WRuIr6 (space group P4/mmm); r²SCAN; interband ε2 at 3 eV: 26; interband ε2 at 5 eV: 10
SnCaF₆ (space group Fm3̄m), F vacancy (VF); r²SCAN with HSE06 band edges; ZPL (h⁺ capture at q = 0): 5.14 eV; reorganization energy for hole capture by the q = 0 defect: 2.29 eV; mean phonon energy Eph for capture of a hole by the 0 charge state: 47 meV; S (Huang–Rhys, lower bound) for h⁺ capture at q = 0: 48.8; classical energy barrier for hole capture by multiphonon emission at charge 0: 0.88 eV; vertical emission energy for radiative hole capture by the 0 state: 2.84 eV
PdInBi (space group F-43m); HSE06; calculated band-gap energy (incl. SOC): 0.00 eV
Ba₄SbTe₂I (space group Cmme); PBEsol+D3(BJ) (remark: doubtful: it includes the strain energy of another functional's geometry); ΔE relative to the I4/mmm configuration: 13.49 meV per atom
Zr₃MgN (space group Pm3̄m), neutral Mg vacancy (VMg), 35-atom cell; r²SCAN; mean radial displacement of the defect's first coordination shell (positive outward): 0.000 Å; largest host-atom relaxation distance: 0.021 Å
InZn₂PN₄ (space group Pmn2₁), at 300 K; r²SCAN; median heat-carrier MFP: 370 nm; thermal-conductivity-weighted median phonon group velocity: 3.5 km/s; τ_median of heat-conducting phonons: 80 ps
amorphous Si₀.₈₄Ca₀.₀₉B₀.₀₇O₁.₈₈; r²SCAN+rVV10 (remark: a learned potential made the glass); mass density ρm: 2.33 g/cm³
Dy2O2(SO4) (space group C2/c); r²SCAN; EFG Vzz (S): 1.12 ×10²¹ V/m²; η of the EFG at S: 0.22; S NQCC (absolute value): 1.87 MHz; highest zero-field quadrupole resonance frequency of the S nuclei: 0.943 MHz